DFT results

1. trigonal Fe3Co4Pt3 (P3m1, No. 156): PBEsol+DMFT electronic heat capacity coefficient 189.6 mJ/(mol K²)